crystal & space group & case & measured & theory & remark & result \\
\hline
SrMgAu$_2$Ga & I$\bar{4}$m2 & - & - & r2SCAN meta-GGA & - & DOS(E$_F$) 0.50 per eV per atom \\
BiGaSeO6 & P312 & - & - & GGA-PBEsol & - & hole effective mass (harmonic mean over directions) 0.582 m_0; G$_H$ 67.76 GPa; VRH Young's modulus 176.9 GPa; elastic stiffness constant C$_{11}$ 278.3 GPa; elastic stiffness constant C$_{12}$ 132.4 GPa \\
ZnGeTe$_2$ & R3m & - & - & DFT-LDA & - & formation energy -0.16 eV/atom \\
K$_2$SnSbCl & P3m1 & - & - & r²SCAN+rVV10 & - & magnetic moment 0.00 Bohr magnetons per atom \\
NbN & Pm$\bar{3}$m & - & - & r2SCAN meta-GGA & - & frequency of the lowest Γ-point optical mode (negative values denote imaginary frequencies) 166.6 cm^-1 \\
TiRu$_2$MoN$_4$ & P$\bar{3}$m1 & at 12 GPa & - & BLYP & - & average DOS within approximately ±0.2 eV of the Fermi level 0.780 states/eV per atom \\
Nb$_2$GaC MAX phase & P6$_3$/mmc & - & density 7.73 g/cm³ (theoretical density from lattice parameters) & r2SCAN meta-GGA & - & ρ 7.69 g/cc; energy relative to the most stable decomposition products -16 meV atom⁻¹; E$_{coh}$ 6.43 eV/atom; DOS at E$_F$ 0.43 per eV per atom \\
AlTeI & C2/m & - & - & r²SCAN+rVV10 & - & density-of-states mass of conduction electrons 1.4 m_0; conduction-band effective DOS at 300 K 4.1e+19 cm^-3; energy offset of the second conduction band from the first 1.01 eV; hole mass 0.86 m_0; effective hole mass for density of states calculations 1.2 m_0; valence-band effective DOS at 300 K 3.2e+19 cm^-3 \\
Sr$_3$Pd$_4$Sb$_4$ & Pmmm & 121Sb Mössbauer parameters & - & r²SCAN+rVV10 & - & site-averaged isomer shift δ$_{IS}$ (rel. to InSb) 1.31 mm/s \\
YPd3B & P4mm & - & - & r2SCAN meta-GGA & - & absorptive part of the interband relative permittivity at 0.5 eV 15; absorptive part of the interband relative permittivity at 0.75 eV 35; absorptive part of the interband relative permittivity at 1 eV 32; absorptive part of the interband relative permittivity at 1.25 eV 36; absorptive part of the interband relative permittivity at 1.5 eV 33; absorptive part of the interband relative permittivity at 2 eV 21 \\
Co3Ni & P63/mmc & - & - & r2SCAN meta-GGA & metallic, and in good metals electrons carry most of the heat & B/G ratio 1.99; longitudinal elastic wave velocity (v$_l$) 6.43 km s⁻¹; transverse wave speed c$_T$ 3.52 km s⁻¹; mean sound velocity v$_m$ 3.93 km s⁻¹; Θ$_D$ 532 K; amorphous limit of the lattice thermal conductivity 1.6 W/mK \\
CsDyMnS$_3$ & Cmcm & - & - & r²SCAN+rVV10 shifted to the HSE06 gap & - & index of refraction for a-polarized light (589 nm) 2.32; refractive index n$_b$ at 589 nm 2.13; refractive index n in the crystallographic c direction at λ = 589 nm 2.35 \\
Pd$_6$Sn$_2$Ge & P$\bar{6}$2m & - & - & r2SCAN meta-GGA & - & Ge 4s electron count per atom (filled states) 1.4; band center ε_4s − E$_F$ of occupied Ge states -9.47 eV; Ge 4p electron count per atom (filled states) 2.7; band center ε_4p − E$_F$ of occupied Ge states -4.38 eV \\
Pr$_2$MoB$_2$O$_9$ & P$\bar{1}$ & Zr atom occupying a Pr lattice site, site 2i at 0.34 0.29 0.95, in the growth that favours it most & - & r²SCAN with HSE06 band edges & further charges may be stable & formation energy (charge +1, Fermi level at VBM) -1.85 eV; formation energy (charge 0, Fermi level at VBM) 1.46 eV \\
Ca$_4$PdO$_6$ & R$\bar{3}$c & - & - & HSE06 hybrid DFT & - & calculated minimum vertical gap between the valence and conduction bands 3.59 eV; calculated band gap with SOC 3.58 eV \\
YBiO$_4$ & P2/c & - & - & GGA-PBEsol & - & conduction-band effective mass 0.34 m_0 \\
YCo2GeSi & I4mm & - & - & r2SCAN meta-GGA & - & C$_{abs}$/V of a small sphere in water (400–700 nm) 16 μm²/μm³; C$_{abs}$/V of a small sphere in water (700–1350 nm) 7.6 μm²/μm³ \\
interface between a-ScYO$_3$ and GaN & - & - & - & r2SCAN meta-GGA & a learned potential made the glass & insulator density 4.396 g/cc; ε$_∞$ of the gate dielectric 3.976 \\
YTi$_4$Ir$_5$ & P4/mmm & - & - & r2SCAN meta-GGA & - & absorptive part of the interband relative permittivity at 0.5 eV 61; absorptive part of the interband relative permittivity at 0.75 eV 40; absorptive part of the interband relative permittivity at 1 eV 38; absorptive part of the interband relative permittivity at 1.25 eV 28; absorptive part of the interband relative permittivity at 1.5 eV 21; absorptive part of the interband relative permittivity at 2 eV 21 \\
Zr$_3$Al$_5$ & Pmmm & - & - & r2SCAN meta-GGA & - & CIELAB lightness 77; a* (CIELAB colour) 1; b* (CIELAB color) 1; chroma in the CIE L*a*b* colour space 1 \\
InGaN2 & Pmc21 & - & - & DFT-LDA & - & cell volume per atom 13.1 Å3/atom \\
Ti2Au8Al & Immm & - & - & r2SCAN meta-GGA & - & C$_{abs}$/V of a small sphere in water (400–700 nm) 12 μm²/μm³; C$_{abs}$/V of a small sphere in water (700–1350 nm) 5.0 μm²/μm³ \\
Mg$_2$Rh$_5$SnP$_2$ & P4/mbm & - & - & r2SCAN meta-GGA & - & calculated band gap 0.00 eV \\
La(CN$_2$)F & Cmcm & - & - & r2SCAN meta-GGA & - & lattice thermal conductivity along the most conductive direction at 300 K (BTE, r2SCAN) 3.25 W/mK \\
Pt$_4$Pd$_5$Ge$_4$ (101) & I4/m & 11.1 Å film & - & r²SCAN+SOC & doubtful: it includes the strain energy of another functional's geometry & surface formation energy 1.27 J/m^2 \\
CoGaO3 & P63/mmc & - & - & HSE06 hybrid DFT & - & calculated band gap 3.98 eV \\
Ga$_2$S$_3$ & Cmc2$_1$ & - & - & r²SCAN+rVV10 & - & STH binding energy 0.10 eV; position of the hole polaron level relative to the valence band edge 0.47 eV \\
KLaSnSe$_4$ & P2$_1$ & - & - & r²SCAN+rVV10 & - & average partial charge on potassium by Bader partitioning 0.84 e; average partial charge on lanthanum by Bader partitioning 1.87 e; average partial charge on tin by Bader partitioning 1.22 e; average partial charge on selenium by Bader partitioning -0.98 e \\
Si$_2$N$_2$O & Cmc2$_1$ & defect pair of antisite O on the N sublattice and a H interstitial & - & HSE06 hybrid DFT & O_N–H_i(+2) is lower with its parts further apart & metastable (+1/+2) thermodynamic transition level above the valence band edge 3.37 eV; metastable (+1/+2) thermodynamic transition level below the conduction band edge 3.23 eV \\
Ge$_2$MoTe$_4$ & C2/m & - & - & r2SCAN meta-GGA & - & cell volume per atom 29.3 Å3/atom \\
Sn4AtI7 & Cm & - & - & r²SCAN+rVV10 & - & hole effective mass (harmonic mean over directions) 0.777 m_0 \\
Ni$_4$AgAl$_5$ (110) & P4/mmm & 4.1 Å film & - & HSE06 hybrid DFT & - & WF 4.72 eV \\